Calculated properties

| Compound | Symmetry | Case | Functional | Remark | Result |
|---|---|---|---|---|---|
| Zr4Fe3Al16 | P4/mmm | - | r2SCAN | - | nearest neighbours (Fe–Al) 2.29 Å; nearest neighbours (Al–Al) 2.57 Å; nearest neighbours (Zr–Al) 2.93 Å |
| Y7S8 | Fm-3m | - | r2SCAN | - | mean Bader basin volume (Y) 15.0 Å³; mean Bader basin volume (S) 28.8 Å³ |
| NbTaCr | Imma | - | HSE06 | - | volume 16 Å³/atom |
| CrPd3Au2 | P2/m | Pt substituting for Pd (next to 6 Au, 2 Cr and 4 Pd), 1 in 12 | vdW-DF2 | doubtful: it includes the strain energy of another functional's geometry | substitution energy 0.1 eV |